* Ti6TeS (Amm2), 1 + 1 superlattice: r2SCAN+SOC volume 16.8 Å³ per atom
* MgAlInS₄ (#16): DFT-r2SCAN hole mass (harmonic mean over directions) 1.334 m_e, highest zone-centre vibration of the computed cell 458.2 cm⁻¹, energy of mixing from MgIn2S4 and MgAl2S4 in the P-42m structure -4.228 meV/atom
* Ba₂YOsO₆ (#225): DFT-r2SCAN electrons per atom (filled shells, O 2p) 5.0, band centre from the valence band top (filled shells, O 2p) -3.51 eV
* Na2MnSnS4 (C2), 119Sn Mössbauer spectrum: r2SCAN+rVV10 isomer shift against CaSnO3 or SnO2 (Sn) 1.33 mm/s, quadrupole splitting (Sn) -0.65 mm/s, field gradient Vzz (Sn) 7.44 ×10²¹ V/m², field gradient's asymmetry (Sn) 0.57